DFT results

monoclinic NpWO₆ (space group Pc, No. 7) was studied in r2SCAN+U, where its wavenumber of the softest optical phonon equals 63 cm-1.